Calculated properties

compound  symmetry  system  method  remark  result
Mo3Rh2Pt  P-6m2  on the lattice of Mo3Rh2Ni  HSE06  without LO-TO splitting  top optical phonon 243 cm-1
InTe3  Cmcm  -  r²SCAN+rVV10  -  interband ε2 (3 eV) 13; interband ε2 (5 eV) 4.3
Na2Zn2Si2O7  Ama2  holes  HSE06+SOC  -  highest power factor over relaxation time (300 K) 15 ×10¹⁰ W/(m K² s); highest power factor over relaxation time (600 K) 21 ×10¹⁰ W/(m K² s); highest power factor over relaxation time (900 K) 22 ×10¹⁰ W/(m K² s)
SrTiSi3O9  P-6c2, no. 188  -  r²SCAN  -  largest longitudinal e 0.07 C/m²; largest longitudinal d 0.6 pC/N; largest shear d 1.2 pC/N; size of hydrostatic d 0.0 pC/N; largest longitudinal g 6.5 mV m/N; largest thickness coupling k2 0.0 %